Calculated properties

We ran PBEsol on Ti4Ru2NiAl9 [P4mm] and found that its elastic constant C33 is 186.1 GPa, its elastic constant C44 is 101.6 GPa, its Poisson's ratio (Voigt–Reuss–Hill average) is 0.288, its polycrystalline longitudinal sound velocity is 6.839 km s⁻¹, its shear sound speed (polycrystalline) is 3.734 km s⁻¹ and its Debye temperature Θ_D from the average sound velocity is 507.2 K.

We ran r²SCAN+U+rVV10 on manganese(IV) sulfate (Mn(SO4)2) [P-3] and found that its shear modulus μ is 37 GPa and its Young's modulus of elasticity is 83 GPa.

We ran r²SCAN on SrEuCmNbO6 [P-1] and found that its V/N is 14.5 A^3/atom.

We ran r²SCAN+U on Y3CoO6 [Cmc2_1] and found that its saturation magnetisation μ_0M_s is 0.35 T.

When CaSn2O3 [Pnma] is calculated with derived from AMSET without the carriers' screening of phonons (r²SCAN's bands fitted to HSE06's, with spin-orbit coupling), and from the phonons' Boltzmann equation (r²SCAN), the peak p-type ZT at 600 K with the lattice thermal conductivity scaled from 300 K is 0.094.

We ran HSE06 on SrZrGe2O7 [C2] and found that its computed VBM–CBM gap is 5.81 eV.

We ran optB88-vdW on Hf2RuPd [Fm-3m] and found that its lowest optical-branch frequency at the BZ center (negative for an imaginary mode) is 107.8 cm-1.

We ran r²SCAN shifted to the HSE06 gap on YAcPuO6 [P-31c] and found that its refractive index n (λ → ∞) is 2.02, its ε_∞ is 4.07, its real refractive index (589 nm) is 2.08, its static electronic birefringence is 0.145, its double refraction for 589 nm light is 0.172 and its energy at which direct absorption first reaches 1 per micrometre is 2.69 eV.

We ran PBEsol on MgCdZn4Se6 [P3m1] (-2.25% uniaxial strain along [1-100]) and found that its harmonic mean of the directional hole effective masses is 0.345 m₀, its energy relative to the unstrained structure is 2.516 meV/atom and its uniaxial stress (tension positive) is -1.417 GPa.

When Zr4IrPd3 [Pm] is calculated with r²SCAN, the 4d-projected local density of states at the Fermi level per eV per zirconium atom is 0.98, the 5d-projected local density of states at the Fermi level per eV per iridium atom is 0.17 and the 4d-projected local density of states at the Fermi level per eV per palladium atom is 0.14.

When RbSrPdF6 [Imma] is calculated with HSE06, the size of the largest magnetic moment inside any palladium atomic sphere is 0.62 μB.

When Fe3Co [Cmmm] is calculated with r²SCAN + SOC, the spin magnetization is 2.50 T. Experimentally, Fe3Co (phase not stated) has a saturation magnetisation of 2.504 T (298 K).